First-principles data

Formula; Space group; System; Functional; Remark; Result
Hg1 Mg3 Se4; P-43m; -; r²SCAN+rVV10; -; volume per atom 26.7 Å^3/atom
Heusler TiCu2In; -; neutral copper vacancy, 32-atom cell, from the pure elements; MACE-MPA-0 (machine-learned potential); -; ΔEf 0.58 eV
AgAuAs2O4; Pm; -; hybrid DFT (HSE06); -; hole effective mass (harmonic mean over directions) 0.551 mₑ
Cl12 Pb5 Sn1; C2/m; -; r²SCAN+rVV10; -; "number of electrons in occupied 6s states per Pb atom 2.0; lead 6s band centre (filled states only, valence band top at zero) -6.54 eV; number of electrons in occupied 6p states per Pb atom 1.2; number of electrons in occupied 5s states per Sn atom 2.0; tin 5s band centre (filled states only, valence band top at zero) -4.34 eV; number of electrons in occupied 5p states per Sn atom 1.3"
C12H6N4O2S; P-1; -; r²SCAN+rVV10; -; "shortest C–H distance 1.08 Å; shortest C–N distance 1.29 Å; NN C–C separation 1.38 Å; shortest O–S distance 1.43 Å"
OsCd3In8Sn4As16; I-4m2; (100) surface; r²SCAN+rVV10; -; surface energy 0.73 J/m²
Au1 B1 O3; P21/c; -; r²SCAN+rVV10 shifted to the HSE06 gap; -; "long-wavelength refractive index 2.19; electronic part of the relative permittivity (εel) 4.78; 589 nm refractive index 2.32; long-wavelength birefringence 0.560; birefringence Δn at 589 nm 0.701; Abbe number 8.9"
Ni4CuGa3; P4/mmm; -; DFT (r2SCAN); -; heat of formation -0.30 eV/atom
Lu1 N6 Y5; C2/m; -; PET-MAD-S 1.6 (machine-learned potential); -; heat of formation -2.02 eV/atom
Ge1 O8 Si1 Ti2; Pmma; -; DFT (PBEsol); -; hole effective mass (harmonic mean over directions) 1.758 mₑ
Cd3 S2 Te1; Cmc21; -; PET-OMAD-S (machine-learned potential); -; heat of formation -0.53 eV/atom
Cl2 Gd1 O2 Y1; P4mm; -; DFT (r2SCAN); -; heat of formation -3.40 eV/atom
amorphous Si0.3Te0.5S0.2; -; -; r²SCAN+rVV10; "a learned potential made the glass; this method failed its lab check; its conductivities tend to be low"; "κAF(300 K) 0.116 W/(m K); coefficient of thermal diffusivity at 300 K 0.106 mm²/s"
SrNiF4; Cmc21; -; r²SCAN+U; -; volume per atom 13.4 Å^3/atom
Cu2 Hg1 La1 Si1; I4mm; on the lattice of LaZn2HgSi; HISS; -; DOS near EF (about ±0.2 eV) 0.372 states/eV per atom
Ca2 Cl6 Pb1; P-31m; +1.5% biaxial strain in the (0001) plane, other dimensions held; SOGGA11-X; -; theoretical minimum direct band gap 6.647 eV